Zn3In2Se6 (space group R3), In vacancy, site 3a at 0 0 0.5 / r2SCAN+rVV10 with HSE06 band edges (remark: further charges may be stable) / PL FWHM (300 K, electron capture, initial charge 0) 0.30 eV
triclinic RuTl₆F₁₂ (space group P1̄, triclinic) / r2SCAN / site-projected magnetic moment of Ru 1.13 μB
monoclinic Pb₅SrTe₆ (space group C2/m, monoclinic), under biaxial strain of +3% in the (010) plane / PBEsol (remark: without LO-TO splitting) / highest phonon wavenumber at q = 0 (without LO–TO splitting) 121 1/cm
orthorhombic Sc₄SiCBi (space group Cmcm, orthorhombic) / r2SCAN (remark: metallic, and in good metals electrons carry most of the heat) / Pugh's ductility index (B/G) 1.66 / longitudinal sound velocity 5.59 km/s / shear wave velocity 3.23 km/s / mean acoustic wave velocity 3.59 km/s / T_D 392 K / minimum lattice thermal conductivity 0.90 W/(m·K)
BaCa2RhIn (space group P4/mmm) / r2SCAN / saturation magnetisation μ_0M_s 0.070 T / P(E_F) 4 %
orthorhombic MoTa₂CN₂ (space group Ama2, orthorhombic) / r2SCAN-L / volume per atom 11.4 Å^3/atom
Ruddlesden–Popper Ru₂Sr₃O₇ (101) surface (space group I4/mmm, tetragonal), terminated by half a plane of Sr over O, Sr and O / r2SCAN / surface energy 1.10 J/m2
trigonal AlIn₃As₄ (112̄0) surface (space group P3m1, trigonal), 4.2 Å thick layer / PBEsol / surface ionization potential (IP) 5.46 eV
cubic RuCoTiSc (space group F4̄3m, cubic) / r2SCAN (remark: metallic, and in good metals electrons carry most of the heat) / Pugh's ductility index (B/G) 2.07 / longitudinal sound velocity 6.05 km/s / shear wave velocity 3.28 km/s / mean acoustic wave velocity 3.66 km/s / T_D 444 K / minimum lattice thermal conductivity 1.2 W/(m·K)
Sc8Co2Sn (space group C2/m) / r2SCAN / absolute local spin moment on Co including SOC 0.82 μB
monoclinic RhMnAu₂S₄ (space group P2/c, monoclinic), 2/2 superlattice / HSE06 (remark: doubtful: the cell isn't fully relaxed) / magnetic moment per atom 0.50 μB/atom
orthorhombic NbIBrCl₂ (space group Immm, orthorhombic) / r2SCAN+rVV10 / ΔE(VB1–VB2) 0.21 eV